ZrTaAg intermetallic (space group P4/nmm, #129); SCAN; conventional cell volume (6 atoms) 113.1 Å³
MgWCo₄Ga₂ intermetallic (space group P4/mmm, #123); PBEsol; conventional cell volume 98.69 Å³; number of formula units Z 1
V₂MoS₄Se₂ (space group P3m1, #156); r2SCAN+rVV10; conventional cell volume (9 atoms) 173.3 Å³; volume per atom 19.25 Å³
RbHgCdBr₅ (rubidium mercury cadmium bromide) (space group C2/c, #15); r2SCAN+rVV10; conventional cell volume (32 atoms) 1075 Å³